First-principles data

formula & space group & method & result \\
\hline
KCN3 & P1 & HSE06 & total magnetic moment per formula unit 0.00 μB \\
Nb3C3Sb & P4mm & r2SCAN & magnetic moment per formula unit 0.00 μB \\
triclinic Sr3FeO5 & #2 & r²SCAN+U & total magnetic moment 0.00 μB per formula unit \\
orthorhombic CuPS & #36 & HSEsol & net magnetic moment 0.00 μB per formula unit \\